Simulation summary

Cu2HgSnTe2Se2 (C2, no. 5) / r2SCAN with spin–orbit coupling (remark: The undoped crystal's own electrons and holes change the coefficient by 10 μV/K or more up to 10¹⁹ per cm³ at 300 K, up to 10²⁰ at 600 K and up to 10²⁰ at 900 K, and the second set's often at heavier doping and lower temperature too. Those values, of which some even have their sign reversed, hang on the overlap, and on giving electrons and holes the same relaxation time. r2SCAN can close a real gap. HSE06 gives these bands a gap of 0.27 eV) / intrinsic Seebeck coefficient along the least conductive principal axis at 300 K -40 uV/K / intrinsic Seebeck coefficient along the least conductive principal axis at 600 K -41 uV/K / intrinsic Seebeck coefficient along the least conductive principal axis at 900 K -36 uV/K
La4RhAu3 (Pmm2, no. 25) / DFT (r2SCAN) / compression modulus 71 GPa
BaZn2GaSn (I4mm, no. 107) / DFT (r2SCAN) / shortest Zn–Ga distance 2.63 Å / shortest Zn–Sn distance 2.77 Å / shortest Ba–Zn distance 3.49 Å
ordered Mg0.5Zn0.5Hf0.25Zr1.75 (I4mm, no. 107), +2% [001] uniaxial strain / MACE-MPA-0 (machine-learned potential) / lowest optical phonon frequency at Γ (imaginary shown as negative) 65.08 cm^-1
SrPuCl4 (C2/c, no. 15) / r2SCAN+rVV10 / shortest Pu–Cl distance 2.91 Å / shortest Sr–Cl distance 2.98 Å
Hf3TaC4 (R-3m, no. 166) / DFT (r2SCAN) (remark: metallic, and in good metals electrons carry most of the heat) / ratio of bulk modulus to shear modulus 1.27 / longitudinal speed of sound 6.49 km s⁻¹ / vt 4.02 km s⁻¹ / average sound velocity 4.44 km s⁻¹ / Debye temperature (ΘD) 575 K / minimum lattice thermal conductivity 1.5 W m⁻¹ K⁻¹
BaZn2Si2O7 (Cmcm, no. 63), 300 K / DFT (r2SCAN) / median MFP of heat-carrying phonons 25 nm / median speed of heat-carrying phonons 2.3 km s⁻¹ / median relaxation time τ of the heat carriers 10 ps
Tl2AsBi (I-42d, no. 122) / optB88-vdW / computed band gap 0.0 eV
ordered Rb0.5K2.5Bi (P3m1, no. 156) / r2SCAN+rVV10 / hole effective mass in the ab plane 6.6 mₑ / effective hole mass along the crystallographic c axis 3.4 mₑ
NiAl–AlGaN2(000-1) interface / r2SCAN with HSE06 band edges (remark: this method failed its lab check) / ΦBn 1.29 eV / ΦBp 2.89 eV
AgGa5S8 (P-42m, no. 111) / DFT (r2SCAN) / elastic constant C11 74.0 GPa / elastic constant C12 47.9 GPa / elastic constant C13 28.0 GPa / elastic constant C33 56.7 GPa / elastic constant C44 21.4 GPa / elastic constant C66 51.4 GPa
Mg5CdO6 (C2/m, no. 12), electron trapped by its own lattice distortion / DFT (r2SCAN) (remark: no self-trapped carrier was found) / stabilisation energy of the self-trapped state 0.00 eV
KCaI2Br (P1) / DFT (r2SCAN) (remark: doubtful) / hole conductivity effective mass (directional harmonic mean) 1.569 mₑ
Na4OsO5 (I4, no. 79) / DFT (r2SCAN) / magnetisation μ0M 0.19 T
Sc2Ni (P-62m) / DFT (r2SCAN) / ⟨V_Bader⟩(Sc) 13.1 Å3 / ⟨V_Bader⟩(Ni) 30.2 Å3
NbIrZn2 (Pmmn, no. 59) / DFT (r2SCAN) / mean interband ε″ (800–2500 nm) 25
Nb4FeSi (P4/mcc) / DFT (r2SCAN) / worst-axis ρ0λ 29.7 ×10⁻¹⁶ Ω m²
ordered Sn0.5Ge0.5Te (P2/m, no. 10) / DFT (r2SCAN) / net magnetic moment μ 0.0 μB per atom
TiSi on Si(001), with segregated Ca / DFT (r2SCAN) / interfacial energy σ 1.33 J m-2
Hf(AsO4)F (C2/m, no. 12) / DFT (r2SCAN) / E(VB) − E(VB−1) 0.04 eV
SrZn2 (P6/mmm) / DFT (r2SCAN) / electron occupation of the 3d subshell per zinc atom 10 / occupied Zn 3d band center relative to the Fermi level -7.35 eV
VTiTaO6 (P42nm) / DFT (r2SCAN) / net magnetic moment μ 0.2 μB per atom
KTi3Mo10S26 (P-6, no. 174) / DFT (r2SCAN) / compression modulus 25 GPa
In4Br7 (R-3m) / r2SCAN+rVV10 / electron occupation of the 5s subshell per indium atom 1.6 / occupied In 5s band center relative to the valence band maximum -2.80 eV / electron occupation of the 5p subshell per indium atom 1.0 / electron occupation of the 4p subshell per bromine atom 5.3 / occupied Br 4p band center relative to the valence band maximum -1.95 eV